{"compound": "Heusler MnCo2Sn", "method": "r2SCAN", "unit cell volume [Å³]": 211.4, "number of atoms in the cell": 16}
{"compound": "KTlC4", "space_group": "Immm", "method": "r2SCAN+rVV10", "unit cell volume [Å³]": 472.1, "number of atoms in the cell": 24}
{"compound": "rhombohedral Sc2Te3", "space_group": "R-3c, rhombohedral", "method": "SevenNet-l3i5+D3(BJ) (machine-learned potential)", "cell volume (hexagonal axes) [Å³]": 876.1, "number of formula units Z": 6, "volume per atom [Å³]": 29.20}
{"compound": "rhombohedral Rb7Pd6Se12I", "space_group": "R3m, rhombohedral", "method": "HSE06", "volume of the conventional unit cell (hexagonal axes, Z = 3) [Å³]": 2331}
{"compound": "D022 NbAl3", "method": "PBEsol", "conventional cell volume [Å³]": 125.2, "number of formula units Z": 2, "volume per atom [Å³]": 15.65}
{"compound": "orthorhombic Sn2GeSiO8", "space_group": "Imm2, orthorhombic", "method": "MACE-MPA-0 (machine-learned potential)", "volume of the conventional unit cell [Å³]": 257.5, "number of formula units Z": 2}
{"compound": "orthorhombic Cu2CdSnSe2S2", "space_group": "Fmm2, orthorhombic", "method": "r2SCAN", "unit-cell volume (32 atoms) [Å³]": 729.9}
{"compound": "monoclinic LiCu8", "space_group": "C2/m, monoclinic", "method": "PET-MAD-S 1.6 (machine-learned potential)", "conventional cell volume [Å³]": 206.8, "number of atoms in the cell": 18}
{"compound": "tetragonal LaY2Cu", "space_group": "P4/mmm, tetragonal", "method": "vdW-DF2", "cell volume V (Z = 1) [Å³]": 117.8}
{"compound": "monoclinic ordered CaMgSi0.5Ge0.5", "space_group": "P21/m, monoclinic", "method": "MACE-MPA-0 (machine-learned potential)", "unit-cell volume (12 atoms) [Å³]": 277.3, "volume per atom [Å³]": 23.11}
{"compound": "hexagonal UHg2", "space_group": "P6/mmm, hexagonal", "method": "PBEsol", "unit cell volume (3 atoms) [Å³]": 65.82, "volume per atom [Å³]": 21.94}
{"compound": "tetragonal TaW", "space_group": "P4/nmm, tetragonal", "method": "r2SCAN", "volume of the unit cell [Å³]": 67.32, "number of atoms in the cell": 4, "volume per atom [Å³]": 16.83}
{"compound": "monoclinic Ca2LaYAl4Si4", "space_group": "C2/m, monoclinic", "method": "LDA", "unit cell volume [Å³]": 495.9, "number of atoms in the cell": 24, "volume per atom [Å³]": 20.66}
{"compound": "orthorhombic Hf4CN3", "space_group": "Cmmm, orthorhombic", "method": "PET-MAD-S 1.6 (machine-learned potential)", "unit cell volume [Å³]": 189.8, "number of formula units Z": 2}
{"compound": "monoclinic Cu14Ni2Te15", "space_group": "Pm, monoclinic", "method": "PBEsol", "volume of the conventional unit cell [Å³]": 671.8, "number of atoms in the cell": 31}
{"compound": "tetragonal GaAl3Bi4", "space_group": "P-4m2, tetragonal", "method": "PBEsol", "conventional cell volume [Å³]": 255.9, "number of formula units Z": 1}
{"compound": "Sn3GeSi2N8", "space_group": "Pm", "method": "PBE", "conventional cell volume [Å³]": 195.0, "number of formula units Z": 1}
{"compound": "trigonal HgZrS2", "space_group": "P-3m1, trigonal", "method": "rev-vdW-DF2", "conventional cell volume [Å³]": 103.7, "number of formula units Z": 1}
{"compound": "monoclinic LiAuPbTe2", "space_group": "P2/c, monoclinic", "method": "r2SCAN", "volume of the conventional unit cell (10 atoms) [Å³]": 299.7}
{"compound": "orthorhombic K2PbBr4", "space_group": "Cmmm, orthorhombic", "method": "r2SCAN+rVV10", "unit-cell volume [Å³]": 545.6, "number of atoms in the cell": 14}
{"compound": "cubic Mn4RhPt", "space_group": "F-43m, cubic", "method": "PET-OMat-S (machine-learned potential)", "remark": "not the ground state", "conventional cell volume [Å³]": 297.0, "number of formula units Z": 4, "volume per atom [Å³]": 12.37}
{"compound": "cubic Ru3Si", "space_group": "Fm-3m, cubic", "method": "PBE", "volume of the unit cell [Å³]": 218.6, "number of atoms in the cell": 16}
{"compound": "rhombohedral Cs3InCl6", "space_group": "R-3, rhombohedral", "method": "PET-OMAD-S (machine-learned potential)", "unit cell volume (hexagonal axes) [Å³]": 1079, "number of atoms in the cell": 30}
{"compound": "tetragonal BaMnSn", "space_group": "P4/nmm, tetragonal", "method": "PBEsol", "unit-cell volume [Å³]": 173.6, "number of formula units Z": 2}